Simulation summary

* Re–amorphous Al$_{2}$O$_{3}$ interface: r²SCAN (remark: a learned potential made the glass; this method failed a lab check: effective work function on HfO₂) metal gate effective work function 4.354 eV